Formula  Space group  System  Theory  Remark  Result
SrInO2(NO2)  P21/c  -  r2SCAN  -  mass per unit volume 4.79 g/cm3; decomposition energy ΔEd (compound minus competing phases) 112 meV per atom; cohesive energy (E_coh) 4.54 eV atom⁻¹
Ga2ZnSiS6  P-4  -  r2SCAN+rVV10  -  net spin moment 0.00 Bohr magnetons per atom
copper zinc silicon selenide  Pmn2_1  Zn antisite on the Si site, under the most favorable growth conditions for the defect  r2SCAN with HSE06 band edges  further charges may be stable  formation energy E_f of the defect with charge 0 for a Fermi level at the top of the valence band 2.07 eV; formation energy E_f of the defect with charge -1 for a Fermi level at the top of the valence band 2.16 eV; formation energy E_f of the defect with charge -2 for a Fermi level at the top of the valence band 2.57 eV
Sc3NaK2Se6  Cm  -  r2SCAN+D3(BJ)  -  ⟨ε∞⟩ 5.899; direction-averaged n(0) 2.429
SrCuSeF  P4/nmm  holes  HSE06 with spin–orbit coupling  -  peak relaxation-time-normalized power factor at room temperature with S at least 100 μV K⁻¹ in absolute value 9.0 ×10¹⁰ W/(m K² s)
beta-Ga2O3  C2/m  Sn on Ga's site next to a vacancy of Ga  HSE06  Sn_Ga–v_Ga can rearrange into a lower defect; v_Ga can rearrange into a lower defect  complex binding energy for EF at the CBM (> 0 is attractive) 1.54 eV; complex binding energy for neutral defects (> 0 is attractive) 3.64 eV
Y3Te2S  P-3m1  -  r2SCAN+rVV10  -  number of 4d electrons per yttrium atom in filled states 2.2; number of 5s electrons per tellurium atom in filled states 1.6; occupied Te 5s band centre relative to EF -12.87 eV; number of 5p electrons per tellurium atom in filled states 4.5; occupied Te 5p band centre relative to EF -4.51 eV; number of 3p electrons per sulfur atom in filled states 4.6
ZrCoBi  F-43m  -  r2SCAN  -  computed bandgap energy 1.14 eV